Computed values

HSE06 + SOC gives Al0.4375Ga0.5625Sb/AlAs0.125Sb0.875 on InAs(001) a CBO (AlAs0.125Sb0.875 − Al0.4375Ga0.5625Sb) of 0.0543 eV, a VBO (Al0.4375Ga0.5625Sb − AlAs0.125Sb0.875) of 0.329 eV, a calculated bandgap of Al0.4375Ga0.5625Sb of 1.11 eV and a calculated bandgap of AlAs0.125Sb0.875 of 1.50 eV.
DFT (r2SCAN) gives Co10Ni3Si30 (space group R-3m) a bulk modulus B0 of 169 GPa.
DFT (r2SCAN) predicts that Mg3In (space group P6_3/mmc) (remark: metallic, and in good metals electrons carry most of the heat) has a carrier thermal conductivity at 300 K according to the Wiedemann–Franz law of 75 W/mK, a Pugh's ductility index (B/G) of 3.21, a longitudinal sound velocity vL of 4.23 km/s, a speed of sound (transverse waves) of 1.99 km/s, a mean acoustic wave velocity of 2.23 km/s, a Debye temp. of 237 K and a κ_min of 0.58 W/mK.
DFT-PBEsol predicts that InGa4Sb3As2 (space group R3m) has a lowest zone-centre optic mode frequency (negative when imaginary) of 28.36 1/cm.